Cu1 Ni1 Pt1 in Imm2 by r2SCAN → elastic modulus c11 287 GPa, elastic modulus c12 153 GPa, elastic modulus c13 123 GPa, elastic modulus c22 240 GPa, elastic modulus c23 178 GPa, elastic modulus c33 333 GPa
Ca4 In1 Mg3 in R-3m by r2SCAN → elastic modulus c11 61.6 GPa, elastic modulus c12 17.9 GPa, elastic modulus c13 8.1 GPa, elastic modulus c33 71.8 GPa, elastic modulus c44 15.6 GPa, elastic modulus c14 -12.1 GPa
half-Heusler VRuSb by r2SCAN → elastic modulus c11 256 GPa, elastic modulus c12 136 GPa, elastic modulus c44 50.3 GPa
Pd4 Si2 Sr3 in C2/m by r2SCAN → elastic modulus c46 -5.4 GPa
Eu2 H4 Pd1 in Pnma by r2SCAN → elastic modulus c44 27.7 GPa, elastic modulus c55 21.5 GPa, elastic modulus c66 29.4 GPa
Pb2Te3 in C2/c by r2SCAN+rVV10 → elastic modulus c46 -1.4 GPa
Ir1 Y8 Zn2 in C2/m by r2SCAN → elastic modulus c11 91.4 GPa, elastic modulus c12 36.1 GPa, elastic modulus c13 42.9 GPa, elastic modulus c22 85.9 GPa, elastic modulus c23 37.0 GPa, elastic modulus c33 92.0 GPa
O4 Pb1 Rb4 in P-1 by r2SCAN → elastic modulus c44 12.3 GPa, elastic modulus c55 12.9 GPa, elastic modulus c66 13.2 GPa, elastic modulus c14 -2.5 GPa, elastic modulus c15 5.0 GPa, elastic modulus c16 -0.2 GPa
tetragonal PdS by r2SCAN → elastic modulus c16 -14.9 GPa
C4H12ORe in C2/c by r2SCAN+rVV10 → elastic modulus c46 -0.3 GPa
rock-salt DySe by r2SCAN → elastic modulus c11 222 GPa, elastic modulus c12 23.3 GPa, elastic modulus c44 14.9 GPa
AuGaSe2 in Cc by r2SCAN+rVV10 → elastic modulus c11 79.9 GPa, elastic modulus c12 29.7 GPa, elastic modulus c13 37.4 GPa, elastic modulus c22 45.7 GPa, elastic modulus c23 25.1 GPa, elastic modulus c33 37.9 GPa
Ag2 As4 Sr3 in C2/m by r2SCAN+rVV10 → elastic modulus c44 18.3 GPa, elastic modulus c55 31.2 GPa, elastic modulus c66 19.7 GPa, elastic modulus c15 -1.0 GPa, elastic modulus c25 -19.7 GPa, elastic modulus c35 -9.7 GPa
Cs2 F3 Mn1 O4 S1 in P2_1/c by r2SCAN+U → elastic modulus c46 1.0 GPa
In1 Sn2 Te4 in I-42d by r2SCAN+rVV10 → elastic modulus c11 67.6 GPa, elastic modulus c12 9.5 GPa, elastic modulus c13 16.7 GPa, elastic modulus c33 43.0 GPa, elastic modulus c44 13.0 GPa, elastic modulus c66 19.8 GPa
As1 Mn1 S4 in C2/m by r2SCAN+rVV10 → elastic modulus c44 67.9 GPa, elastic modulus c55 14.9 GPa, elastic modulus c66 8.4 GPa, elastic modulus c15 -0.7 GPa, elastic modulus c25 -0.7 GPa, elastic modulus c35 -23.6 GPa
C10H10LiNO3 in C2 by r2SCAN+rVV10 and r2SCAN → elastic modulus c44 3.0 GPa, elastic modulus c55 5.6 GPa, elastic modulus c66 11.9 GPa, elastic modulus c15 5.7 GPa, elastic modulus c25 -0.8 GPa, elastic modulus c35 2.7 GPa
Ta2V3Ge in P63/mmc by r2SCAN → elastic modulus c11 266 GPa, elastic modulus c12 143 GPa, elastic modulus c13 155 GPa, elastic modulus c33 376 GPa, elastic modulus c44 71.8 GPa
Ag1 F6 Fr2 In1 in Fm-3m by r2SCAN → elastic modulus c11 62.7 GPa, elastic modulus c12 39.2 GPa, elastic modulus c44 15.3 GPa
γ-Ti3O5 by r2SCAN+U → elastic modulus c46 -4.0 GPa
FeIrPd in P4/nmm by r2SCAN → elastic modulus c11 393 GPa, elastic modulus c12 101 GPa, elastic modulus c13 180 GPa, elastic modulus c33 280 GPa, elastic modulus c44 117 GPa, elastic modulus c66 72.7 GPa
Ga1 Sc1 Zn11 in C2/m by r2SCAN → elastic modulus c44 71.8 GPa, elastic modulus c55 58.4 GPa, elastic modulus c66 60.1 GPa, elastic modulus c15 -0.9 GPa, elastic modulus c25 -3.0 GPa, elastic modulus c35 2.3 GPa
Mg2 Pd2 Pt3 in C2/m by r2SCAN → elastic modulus c11 247 GPa, elastic modulus c12 131 GPa, elastic modulus c13 110 GPa, elastic modulus c22 219 GPa, elastic modulus c23 136 GPa, elastic modulus c33 258 GPa
hilgardite-1A (Ca2B5O9Cl·H2O) in P1 by r2SCAN → elastic modulus c24 -10.1 GPa, elastic modulus c25 5.1 GPa, elastic modulus c26 -6.7 GPa, elastic modulus c34 -2.0 GPa, elastic modulus c35 6.5 GPa, elastic modulus c36 10.2 GPa
Zn2InRuO6 in C2/c by r2SCAN → elastic modulus c44 76.8 GPa, elastic modulus c55 46.0 GPa, elastic modulus c66 30.0 GPa, elastic modulus c15 -3.3 GPa, elastic modulus c25 10.2 GPa, elastic modulus c35 -15.6 GPa
Ca2 La1 Sr8 in C2/m by r2SCAN → elastic modulus c46 0.7 GPa
HgAl2S4 in I-4 by r2SCAN → elastic modulus c16 1.6 GPa
BiTeO4 in C2 by r2SCAN → elastic modulus c46 3.9 GPa
Al4 Fe1 Ir5 in P4/mmm by r2SCAN → elastic modulus c11 402 GPa, elastic modulus c12 163 GPa, elastic modulus c13 192 GPa, elastic modulus c33 369 GPa, elastic modulus c44 146 GPa, elastic modulus c66 146 GPa
As1 Au1 Ge1 in C2 by r2SCAN → elastic modulus c44 64.3 GPa, elastic modulus c55 61.6 GPa, elastic modulus c66 22.3 GPa, elastic modulus c15 -26.6 GPa, elastic modulus c25 -4.9 GPa, elastic modulus c35 -49.7 GPa
Sn6 V6 Zr1 in P6/mmm by r2SCAN → elastic modulus c11 225 GPa, elastic modulus c12 52.9 GPa, elastic modulus c13 47.5 GPa, elastic modulus c33 255 GPa, elastic modulus c44 81.1 GPa
Fe2 Ga2 Hf1 Ir2 Ti1 in P-4m2 by r2SCAN → elastic modulus c11 391 GPa, elastic modulus c12 125 GPa, elastic modulus c13 156 GPa, elastic modulus c33 363 GPa, elastic modulus c44 134 GPa, elastic modulus c66 106 GPa